MnGeO4 [I41md] was studied in HSE06 hybrid DFT, where its volume equals 9.2 Å³ per atom.